First-principles data

Calculations on CsNaCuAs [P21/m] with r2SCAN+rVV10 yield a quadrupole coupling size (Na) of 5.41 MHz, a highest NQR line (Na) of 2.71 MHz, a field gradient Vzz (Cu) of -8.25 ×10²¹ V/m², a field gradient's asymmetry (Cu) of 0.09, a quadrupole coupling size (Cu) of 43.9 MHz and a highest NQR line (Cu) of 22.0 MHz.

With MACE-MPA-0 (machine-learned potential), we obtain for V$_4$Mo$_4$Cr (110) [#139] (6.4 Å film) a surface energy of 2.8 J/m².

Calculations on Sr$_2$GaZrS$_5$ [#36] with r2SCAN yield a mean Bader basin volume (Sr) of 18.4 Å³, a mean Bader basin volume (Ga) of 12.5 Å³, a mean Bader basin volume (Zr) of 14.1 Å³ and a mean Bader basin volume (S) of 28.7 Å³.

With r2SCAN, we obtain for Pd$_3$PtAu$_2$ [#65] a states at Fermi level with spin-orbit coupling of 1.05 per eV per atom.

Calculations on CrAl$_3$ [#139] with r2SCAN yield a net moment of 0.0 μB per atom.

With r2SCAN, we obtain for a neutral vacancy on the O sublattice (VO) in Ga$_2$Al$_4$O$_9$ [#12] (O-rich) a defect formation energy of 4.3 eV.

With r2SCAN with HSE06 band edges, we obtain for substitutional Pm on the Hf site (PmHf) in Hf$_3$SnO$_8$ [#3] (site 1c at 0.5 0.5 0) a zero phonon line (electron capture at charge 0) of 4.48 eV, a relaxation energy (electron capture at charge 0) of 1.19 eV, a mean phonon energy (electron capture at charge 0) of 48 meV, a lower bound on the Huang Rhys factor (electron capture at charge 0) of 24.6, a classical barrier to nonradiative capture (electron capture at charge 0) of 2.29 eV and an emission peak if radiative (electron capture at charge 0) of 3.30 eV.

With PBEsol, we obtain for TiTa$_2$C$_3$ [#71] a lowest optical phonon at the zone centre (negative if imaginary) of 145.4 cm⁻¹.

With r2SCAN, we obtain for B2 PdCu (at 12 GPa) a density of states within about 0.2 eV of the Fermi level of 0.784 states/eV per atom and a mean Fermi velocity of 3.605 10⁵ m/s.

Calculations on C$_{18}$H$_{16}$N$_2$O$_4$ [#2] with r2SCAN+rVV10 yield an energy above hull of 213 meV/atom, a cohesive energy of 5.13 eV/atom and a density of 1.47 g/cm³.

Calculations on MnNi$_4$ (121) [#87] with the study of adsorption in BEEF-vdW (on RPBE's structures) yield a spread of the adsorption energy of O over BEEF-vdW's ensemble of 0.23 eV.

With r2SCAN, we obtain for ScMgCo [#63] a width of hyperbolic range of 0.00 eV and a mean interband ε2 from 800 to 2500 nm of 31.

Calculations on TmAlB$_4$ [#55] with r2SCAN yield an absorption of a small sphere in water (400 to 700 nm) of 17 μm²/μm³ and an absorption of a small sphere in water (700 to 1350 nm) of 6.3 μm²/μm³.

Calculations on F$\bar{4}$3m InP(110) on an I$\bar{4}$2d CdGeAs$_2$(110) substrate with r2SCAN+rVV10 yield a work of separation of 1.50 J/m², a shortest distance across of 2.36 Å and an interface dipole of 0.000422 eV.

With HISS, we obtain for Ir$_2$Co$_3$PtAl$_2$ [#47] (+0.5% biaxial strain in the (001) plane) a net moment of 0.9 μB per atom.

Calculations on Zn$_2$Ti$_3$O$_8$ [#12] with r2SCAN yield a bulk modulus of 157 GPa.